formula; symmetry; functional; result
K2MnSn3O8; R3m; HSE06; volume of the unit cell (hexagonal axes, Z = 3) 685.0 Å³
r-BN; R3m; r2SCAN+rVV10; unit cell volume (hexagonal axes, Z = 3) 52.86 Å³